We ran r²SCAN on tetragonal Mg2Y7H10 (I4/mmm, tetragonal) (remark: the crystal is unstable) and found that its H2 release energy is 2.35 eV per molecule.

We ran r²SCAN on tetragonal NbNa2H6 (I4/mmm, tetragonal) (remark: the crystal is unstable) and found that its H2 release energy is -0.33 eV per molecule.

When hexagonal PdBaH3 (P6_3/mmc, hexagonal) is calculated with r²SCAN (remark: the crystal is unstable), the H2 release energy is 0.06 eV per molecule.